BN (P-6m2, #187), nanosheet, 3 layers thick
functional: rev-vdW-DF2
cleaving energy: 0.38 J m⁻²

C3H4O2Se (P1, #1)
functional: r2SCAN+D4
lattice energy: 95.7 kJ mol⁻¹

ZnBe3ReN5 (P2_1, #4)
functional: r2SCAN+rVV10
ΔHf: -0.64 eV/atom

Tl3NbSe4 (I-43m, #217)
functional: r2SCAN with spin-orbit coupling
r2SCAN+SOC band gap: 1.93 eV

Zn2SnSe4 (I-4, #82)
functional: HSE
theoretical energy band gap: 1.77 eV

Cs2Pt (Pnma, #62)
functional: r²SCAN
total magnetic moment per atom: 0.00 μB per atom

ordered Sr0.5Ca0.5Ga2 (P-6m2, #187)
functional: r²SCAN
rigidity modulus: 29 GPa
Young's modulus: 71 GPa

InPaF6 (I4)
functional: HSE
theoretical min. direct gap: 2.46 eV

SmFeO3 (R3c, #161)
functional: HSE
remark: 4f moments left out
maximum on-site magnetic moment: 3.95 μ_B
volume magnetization μ0M: 0.00 T
magnetic energy difference ΔE = E_other − EFM (lowest-energy other order): -211 meV per magnetic atom
expt.: SmFeO3 (Pnma): saturation magnetisation = 0.0084 T (orthoferrite, weak net moment)

ordered In0.5Ga0.5N (R-3m, #166), -1% (0001) biaxial strain
functional: PET-OMat-S (machine-learned potential)
elastic strain energy: 2.889 meV/atom
avg. in-plane stress (+ = tension): -4.129 GPa

BiGaTe (R-3m, #166)
functional: r2SCAN+D4
average volume per atom: 33.8 Å^3/atom

fluorite-type SrCl2 (Fm-3m), +1% biaxial strain in the (110) plane
functional: GW (G0W0@PBE)
theoretical energy band gap: 7.69 eV
expt.: unstrained SrCl2 (Fm-3m): band gap = 7.5 eV